Computed values

Q: What does r²SCAN+rVV10 give for RaAl2Br8 [P2/c, No. 13]?
A: The exfoliation energy is 8.5 meV/Å², the exfoliation energy is 37 meV/atom, the layer ionisation energy is 7.61 eV and the layer electron affinity is 2.48 eV.